Simulation summary

Task: estimate the DFT (r2SCAN) result for MgTi2Fe8Ga [R3m].
Answer: bulk modulus 112 GPa

Task: estimate the DFT (r2SCAN) result for Ca2Pt2Al3Sn [Cm].
Answer: elastic constant (C44) 76.8 GPa, elastic constant (C55) 44.0 GPa, elastic constant (C66) 41.8 GPa, elastic constant (C15) -2.6 GPa, elastic constant (C25) 1.5 GPa and elastic constant (C35) 1.3 GPa

Q: What does hybrid DFT (HSE06) give for InRhF6 [R-3]?
A: The lowest optical phonon at the zone centre (negative if imaginary) is 124.8 cm⁻¹.

Task: estimate the r²SCAN+DMFT at 600 K with a fixed double counting, paramagnetic result for K3BaNb2As4 [Cm] (double counting: fixed, bands: r2scan, kelvin: 600).
Answer: paramagnet's gap by DMFT 0.0 eV, paramagnet's largest lasting local moment along one axis by DMFT 0.41 μB and largest instantaneous local moment along one axis by DMFT 1.68 μB